r2SCAN+rVV10 predicts that Er6IrI10 (P-1, triclinic) has a unit cell volume of 608.3 Å³ and a number of atoms in the cell of 17. DFT (r2SCAN) gives Ti3Ru4Ta (Pmmm, orthorhombic) a unit cell volume (8 atoms) of 118.0 Å³ and a volume per atom of 14.75 Å³. DFT-PBEsol predicts that orthorhombic PtSi (Pnma) has a unit cell volume of 119.1 Å³ and a number of atoms in the cell of 8. r2SCAN+rVV10 predicts that ZnRuF7 (Imma, orthorhombic) has a unit cell volume (Z = 4) of 508.7 Å³. PET-MAD-S 1.6 (machine-learned potential) predicts that rutile WO2 (P42/mnm, tetragonal) has a unit cell volume (Z = 2) of 65.97 Å³ and a volume per atom of 10.99 Å³. vdW-DF3-opt2 gives Nb2W3C2N3 (P3m1) a unit cell volume of 106.0 Å³ and a number of formula units Z of 1. DFT (r2SCAN) predicts that TiSiN2O (Cc, monoclinic) has a unit cell volume of 281.6 Å³, a number of atoms in the cell of 20 and a volume per atom of 14.08 Å³. DFT (r2SCAN) gives LiSrAs (P-6m2, hexagonal) a unit cell volume (Z = 7) of 502.9 Å³ and a volume per atom of 23.95 Å³.